Simulation summary

Within r²SCAN, Na4AgPO4 (P2_1/c, monoclinic) is found to have a net magnetic moment per formula unit of 0.00 μB.
Within r2SCAN+U, Fe2O3 (C2/c, monoclinic) is found to have a net magnetic moment per formula unit of 2.5 μB.
Within r²SCAN, LaRu2Sn2 (P4/nmm) is found to have a net magnetic moment per formula unit of 0.00 μB.
LiFeP (P4/nmm, tetragonal) was studied in GGA-PBEsol, where its net magnetic moment per formula unit equals 0.00 μB.
Fe5Mn3 (I4/mmm) was studied in PBEsol+SOC (remark: another spin order may be lower), where its net magnetic moment per formula unit equals 14.34 μB.
InTaO4 (Pbcn, orthorhombic) was studied in r²SCAN, where its net magnetic moment per formula unit equals 0.00 μB.
Ba2SrTaO5(OH) (P1) was studied in r²SCAN, where its net magnetic moment per formula unit equals 0.00 μB.
KTlPuCl6 (P-31c) was studied in r2SCAN+rVV10, where its net magnetic moment per formula unit equals 4.00 μB.
Within r²SCAN, TaMo8 (I4/mmm, tetragonal) is found to have a net magnetic moment per formula unit of 0.00 μB.
Sc2Be3C3 (P3m1, trigonal) was studied in r²SCAN, where its net magnetic moment per formula unit equals 0.00 μB.
Within r²SCAN, Co3Fe2Pt (Pmm2, orthorhombic) (remark: another spin order may be lower) is found to have a net magnetic moment per formula unit of 11.46 μB.
Co2PtAl (Pmmm, orthorhombic) was studied in GGA-PBEsol (remark: another spin order may be lower), where its net magnetic moment per formula unit equals 2.45 μB.
Within r²SCAN, VRu (Pmma, orthorhombic) is found to have a net magnetic moment per formula unit of 0.00 μB.
BiB2Se6 (P1, triclinic) was studied in r2SCAN+rVV10, where its net magnetic moment per formula unit equals 0.00 μB.
Within r²SCAN, Cu2GaAl2 (P-3m1, trigonal) is found to have a net magnetic moment per formula unit of 0.00 μB.
Within AM05, Fe2CoNi (P2/m, monoclinic) is found to have a net magnetic moment per formula unit of 7.70 μB.
Within AM05, TiCr2Pt9 (P4/mmm, tetragonal) is found to have a net magnetic moment per formula unit of 5.55 μB.
Ni4O5 (I4/m, tetragonal) was studied in r²SCAN, where its net magnetic moment per formula unit equals 0.00 μB.
Within GGA-PBEsol, phenacite-type Ge3N4 is found to have a net magnetic moment per formula unit of 0.00 μB.
Mn2GaB2 (Cmmm, orthorhombic) was studied in r²SCAN, where its net magnetic moment per formula unit equals 0.00 μB.
Ca8Rh (Fm-3m, cubic) was studied in r²SCAN, where its net magnetic moment per formula unit equals 1.18 μB.
Within r²SCAN, MgNb5B2 (I4/mcm, tetragonal) is found to have a net magnetic moment per formula unit of 0.00 μB.
PtFe (Pm-3m, cubic) was studied in WC (remark: not the ground state), where its net magnetic moment per formula unit equals 3.40 μB.
Ag3ScGeO5 (P-1) was studied in r²SCAN, where its net magnetic moment per formula unit equals 0.00 μB.